First-principles data

Within r2SCAN, V$_3$Ni$_4$Pt in I4/mmm is found to have a calculated band gap of 0.00 eV.